UCoAl (P-62m): theory against experiment

### Lattice constant a
| source | value | notes |
|---|---|---|
| PBEsol | 6.441 Å | calculated |
| experiment | 6.686 Å | Fe2P type |
| experiment | 6.677 Å | Fe2P type |

### Band gap
| source | value | notes |
|---|---|---|
| rMS-RPBEl | 0.00 eV | calculated |
| PBEsol+SOC | 0.00 eV | calculated |
| r2SCAN | 0.00 eV | calculated |
| PBEsol | 0.00 eV | calculated |
| optB86b-vdW | 0.00 eV | calculated |
| experiment | 0 eV | ZrNiAl type, a metal, no gap |